{"compound": "HfSnBr6", "space_group": "P-31c", "method": "r2SCAN+rVV10", "geometric thickness of one layer (without vdW radii) [angstrom]": 3.05, "layer strain upon isolation from the bulk [%]": 0.2, "basal spacing of the crystal [angstrom]": 6.12, "minimum interatomic separation between neighbouring layers [angstrom]": 3.74}
{"compound": "AlSe", "space_group": "R3m", "method": "r2SCAN+rVV10", "geometric thickness of one layer (without vdW radii) [angstrom]": 4.87, "layer strain upon isolation from the bulk [%]": 0.0, "basal spacing of the crystal [angstrom]": 8.22, "minimum interatomic separation between neighbouring layers [angstrom]": 3.99}